Computed values

Fr2SeBr6 (space group Fm-3m, cubic)
functional: r2SCAN+rVV10
unit cell volume (Z = 4): 1262 Å³

Si8P5S2 (space group C2/m, monoclinic)
functional: r²SCAN
volume of the conventional unit cell (60 atoms): 1673 Å³

ZrVNi2Ge4 (space group P4mm, tetragonal)
functional: GGA-PBEsol
conventional cell volume: 116.7 Å³
number of formula units Z: 1

LiNi3B2 (space group P6222, hexagonal)
functional: r²SCAN
unit cell volume (Z = 3): 170.6 Å³

Bi2Ge2Te5 (space group P3m1)
functional: r2SCAN+D4
volume of the conventional unit cell: 283.8 Å³
number of atoms in the cell: 9

Hf2Pt2AlSb (space group I-42d, tetragonal)
functional: r²SCAN
unit cell volume: 492.1 Å³
number of formula units Z: 4

ordered GeS1.5Se0.5 (space group P1, triclinic)
functional: r2SCAN+D3(BJ)
unit cell volume: 145.9 Å³
number of atoms in the cell: 6
volume per atom: 24.31 Å³

AgNiPS4 (space group P-1, triclinic)
functional: r2SCAN+rVV10
volume of the conventional unit cell (Z = 4): 557.5 Å³

ZrNbB2 (space group Amm2, orthorhombic)
functional: GGA-PBE
unit cell volume (8 atoms): 99.84 Å³

Ti8Ta (space group I4/mmm, tetragonal)
functional: r²SCAN
conventional cell volume (Z = 2): 313.9 Å³

LaSb2B2N (space group I4/mmm, tetragonal)
functional: LAK
volume of the unit cell (Z = 2): 232.2 Å³
volume per atom: 19.35 Å³

Mo2SiP (space group P4mm, tetragonal)
functional: HSE
cell volume V (4 atoms): 54.31 Å³